rhombohedral Ga2SeTe (R3m) / rev-vdW-DF2 / unit cell volume (hexagonal axes): 334.0 Å³ / number of formula units Z: 3